stranskiite (CuZn2(AsO4)2) by Boltzmann equation in r2SCAN+U => share of the lattice thermal conductivity that is tunnelling between modes at 300 K by the Boltzmann equation in r2SCAN+U 5.00 %, mean width of the phonons, as a share of their frequency, at 300 K by the Boltzmann equation in r2SCAN+U 2.00 %